Q: What does r2SCAN+rVV10 give for C12H14N2O8S2 (P2_1/c, No. 14)?
A: The occupation n_2p per N atom is 3.1, the occupied N 2p band centre relative to the VBM is -6.44 eV, the occupation n_3p per S atom is 1.3 and the occupied S 3p band centre relative to the VBM is -5.74 eV.

Q: What does r2SCAN with HSE06 band edges give for a Mg vacancy (VMg) in wolframite-type magnesium molybdate (remark: further charges may be stable)?
A: The (3+/4+) transition level above the valence band is 0.11 eV, the (3+/4+) transition level below the conduction band is 3.83 eV, the (2+/3+) triple donor level above the valence band is 0.86 eV, the (2+/3+) triple donor level below the conduction band is 3.09 eV, the (2-/2+) transition level above the valence band is 1.40 eV and the (2-/2+) transition level below the conduction band is 2.54 eV.

Task: estimate the HSE06 result for Ba8As5Cl (I-4, No. 82).
Answer: calculated VBM–CBM gap 1.66 eV

Task: estimate the HSE06 result for CdZnGe2Bi4 (I-4) (-1.5% biaxial strain in the (001) plane).
Answer: calculated VBM–CBM gap 0.00 eV

Task: estimate the r2SCAN+rVV10 result for P-31m CaSb2O6(10-12) on Pnna GeAsSe(001).
Answer: ideal work of separation 0.358 J m-2, shortest interatomic distance across the interface 2.84 Å and interface dipole potential 1.06 eV

Task: estimate the r2SCAN+rVV10 result for rocksalt magnesium telluride.
Answer: crystallographic density Dx 4.84 g/cm^3, energy relative to the most stable decomposition products 42 meV per atom and cohesive energy 3.13 eV per atom
In experiments on MgTe (phase not stated), the density is 3.86 g/cm³ (hexagonal) and the cohesive energy is 132 kcal/mol, or 2.86 eV per atom (four-coordinate structure).

Task: estimate the r2SCAN+rVV10 result for NbP (001)/W5Si3 (100), fit 3.
Answer: shortest interatomic distance across the interface 2.39 Å

Q: What does r2SCAN give for WTa2MgDy2N6 (Cmcm, No. 63) (remark: 4f moments left out)?
A: The magnetic moment is 0.00 μ_B/atom.

Task: estimate the r2SCAN+rVV10 with HSE06 band edges result for a CuAlTe2 (103)/CaSnF6 (01-12) heterostructure.
Answer: valence band offset Ev(CuAlTe2) − Ev(CaSnF6) 6.47 eV and conduction band offset Ec(CuAlTe2) − Ec(CaSnF6) 0.608 eV

Q: What does r2SCAN give for GaCo2La2 (P4/mbm, No. 127)?
A: The cell volume per atom is 21.4 Å³ per atom.

Q: What does vdW-DF2 give for Li3YAs2 (P-3m1)?
A: The calculated VBM–CBM gap is 0.37 eV.

Task: estimate the PBEsol result for AgIrSr2C (P4/mmm, No. 123).
Answer: basal-plane ρλ 58.14 10⁻¹⁶ Ω m², c-axis resistivity scaling figure of merit (ρ0λ) 8.011 10⁻¹⁶ Ω m², Poisson's ratio νH in the Hill approximation 0.282, vL (polycrystal) 4.089 km/s, polycrystalline shear wave velocity 2.254 km/s and ΘD (elastic) 264.2 K